Computed values

| Formula | Space group | Case | Functional | Formation energy with the Fermi level at midgap [eV] |
|---|---|---|---|---|
| Ag2Ga2SeS3 | No. 5 | Si-for-Ga substitution, in the growth that favours it most | r2SCAN with HSE06 band edges | 0.43 |